{"compound": "C1 N2 Nb2 Ti2", "space_group": "Imm2, orthorhombic", "method": "PBEsol", "bulk modulus [GPa]": 261}